DFT results

| crystal | space group | functional | result |
|---|---|---|---|
| LaZr2Pd2 | I4/mmm | DFT-PBEsol | volume of the conventional unit cell (Z = 2) 228.3 Å³; volume per atom 22.83 Å³ |
| Ti9Ge7 | P312 | DFT-PBEsol | unit-cell volume (Z = 1) 251.8 Å³ |
| Y2RuCu | Fm-3m | DFT (r2SCAN) | unit cell volume 320.8 Å³; number of atoms in the cell 16 |
| ordered Sn0.5Si0.5S2 | I-4 | DFT-PBEsol | unit cell volume (12 atoms) 294.4 Å³ |
| Ba3P4 | Fdd2 | r2SCAN+rVV10 | volume of the unit cell 1669 Å³; number of atoms in the cell 56; volume per atom 29.81 Å³ |
| Pb3Au2Zn2P4 | P-3m1 | DFT (r2SCAN) | cell volume V (Z = 1) 239.7 Å³; volume per atom 21.79 Å³ |
| TiTa3O8 | P2/m | MACE-MPA-0 (machine-learned potential) | volume of the unit cell (12 atoms) 140.6 Å³ |
| BeGeCTe | I212121 | DFT-PBEsol | cell volume 265.6 Å³; number of atoms in the cell 16; volume per atom 16.60 Å³ |
| MnIr3 | Cmcm | PET-OMat-S (machine-learned potential) | unit cell volume (Z = 4) 220.6 Å³ |
| LiNbO3-type ZnTiO3 | R3c | DFT-PBE | cell volume (hexagonal axes) 318.0 Å³; number of formula units Z 6 |
| copper bismuth oxide (Bi2CuO4) | P4/ncc | hybrid DFT (HSE06) | conventional cell volume (28 atoms) 429.0 Å³ |
| AgSe2O5 | I-4 | PBE+D3 | volume of the conventional unit cell (32 atoms) 616.3 Å³; volume per atom 19.26 Å³ |